r2SCAN run on Na2ZnSi2O6 in Fdd2 finished: mean Bader basin volume V_Bader of Na = 8.6 Å³, mean Bader basin volume V_Bader of Zn = 10.6 Å³, mean Bader basin volume V_Bader of Si = 2.9 Å³, mean Bader basin volume V_Bader of O = 17.5 Å³
r2SCAN run on Fe3RuIr12 in P4/mmm finished: mean Bader basin volume V_Bader of Fe = 9.1 Å³, mean Bader basin volume V_Bader of Ru = 12.2 Å³, mean Bader basin volume V_Bader of Ir = 15.2 Å³
r2SCAN run on Ta14Ni in P42/mnm finished: mean Bader basin volume V_Bader of Ta = 18.0 Å³, mean Bader basin volume V_Bader of Ni = 16.0 Å³
r2SCAN run on TiRhIrZn in F-43m finished: mean Bader basin volume V_Bader of Ti = 8.7 Å³, mean Bader basin volume V_Bader of Rh = 16.8 Å³, mean Bader basin volume V_Bader of Ir = 19.9 Å³, mean Bader basin volume V_Bader of Zn = 10.5 Å³
r2SCAN+rVV10 run on Pa2N3Cl in C2/m finished: mean Bader basin volume V_Bader of Pa = 17.1 Å³, mean Bader basin volume V_Bader of N = 13.8 Å³, mean Bader basin volume V_Bader of Cl = 28.1 Å³
r2SCAN run on BiZnF5 in C2/c finished: mean Bader basin volume V_Bader of Bi = 18.0 Å³, mean Bader basin volume V_Bader of Zn = 9.9 Å³, mean Bader basin volume V_Bader of F = 16.8 Å³
r2SCAN run on Y11Au4In9 in Cmmm finished: mean Bader basin volume V_Bader of Y = 17.4 Å³, mean Bader basin volume V_Bader of Au = 29.7 Å³, mean Bader basin volume V_Bader of In = 32.7 Å³
r2SCAN run on PrB6 in Pm-3m finished: mean Bader basin volume V_Bader of Pr = 18.8 Å³, mean Bader basin volume V_Bader of B = 8.7 Å³
r2SCAN run on Sc2RuAl3 in P63/mmc finished: mean Bader basin volume V_Bader of Sc = 12.0 Å³, mean Bader basin volume V_Bader of Ru = 34.4 Å³, mean Bader basin volume V_Bader of Al = 14.8 Å³
r2SCAN run on Ta5Nb2Ni6 in R-3m finished: mean Bader basin volume V_Bader of Ta = 15.4 Å³, mean Bader basin volume V_Bader of Nb = 15.0 Å³, mean Bader basin volume V_Bader of Ni = 13.1 Å³
r2SCAN run on TiGaAl in I41/amd finished: mean Bader basin volume V_Bader of Ti = 11.9 Å³, mean Bader basin volume V_Bader of Ga = 19.3 Å³, mean Bader basin volume V_Bader of Al = 15.0 Å³
r2SCAN+rVV10 run on C7H5FN3S4 in P-421m finished: mean Bader basin volume V_Bader of C = 8.2 Å³, mean Bader basin volume V_Bader of H = 6.3 Å³, mean Bader basin volume V_Bader of N = 13.0 Å³, mean Bader basin volume V_Bader of S = 21.8 Å³, mean Bader basin volume V_Bader of F = 16.6 Å³
r2SCAN+rVV10 run on C5H4NI in Fdd2 finished: mean Bader basin volume V_Bader of C = 11.1 Å³, mean Bader basin volume V_Bader of H = 6.2 Å³, mean Bader basin volume V_Bader of N = 15.0 Å³, mean Bader basin volume V_Bader of I = 44.7 Å³
r2SCAN run on CsHgIrF6 in P312 finished: mean Bader basin volume V_Bader of Cs = 37.5 Å³, mean Bader basin volume V_Bader of Hg = 21.5 Å³, mean Bader basin volume V_Bader of Ir = 14.1 Å³, mean Bader basin volume V_Bader of F = 15.8 Å³
r2SCAN run on Y2Ni2Cu in Immm finished: mean Bader basin volume V_Bader of Y = 16.0 Å³, mean Bader basin volume V_Bader of Ni = 19.1 Å³, mean Bader basin volume V_Bader of Cu = 18.7 Å³
r2SCAN run on Ba2Ir3PdSb4 in P-4m2 finished: mean Bader basin volume V_Bader of Ba = 24.5 Å³, mean Bader basin volume V_Bader of Ir = 25.0 Å³, mean Bader basin volume V_Bader of Pd = 20.8 Å³, mean Bader basin volume V_Bader of Sb = 22.4 Å³